[PET-OMat-S (machine-learned potential)] Au₆CuPd (I4/mmm): unit cell volume (16 atoms) = 270.1 Å³
[r²SCAN+rVV10] manganese(II) phosphide (P4₂/nmc): unit cell volume = 722.4 Å³, number of formula units Z = 8
[r²SCAN+rVV10] Ca₂Sr₂Sb₂O (I4/mmm): unit cell volume = 383.5 Å³, number of formula units Z = 2, volume per atom = 27.39 Å³
[DFT (r2SCAN)] ordered Zn₀.₂Cd₀.₈S₀.₆Se₀.₄ (R3m): unit cell volume (hexagonal axes, 30 atoms) = 767.0 Å³, volume per atom = 25.57 Å³